AM05 predicts that TaRh$_2$Al (space group P4/mmm, no. 123) has a mean atomic volume of 14.2 Å³ per atom.
r2SCAN gives BaAg$_2$Al$_3$ (space group P6/mmm, no. 191) a free-carrier plasma energy without interband screening of 5.09 eV, a lowest of the three principal unscreened plasma energies of 4.99 eV, a ħω of the lowest plasmon of 11.23 eV, a −ε$_1$/ε$_2$ at 633 nm of 0.46, an α$_s$ (opaque sample) of 36 % and a T$_{vis}$ of a 10 nm film of 25 %.
HSE06 gives chalcopyrite copper thiogallate a formation enthalpy of -0.73 eV atom⁻¹.
PBEsol gives HfMnAu$_4$ (space group P4/mmm, no. 123) (external pressure of 8 GPa) a minimum optical phonon frequency ω$_{min}$ at the Γ point (imaginary modes negative) of 64.30 cm-1.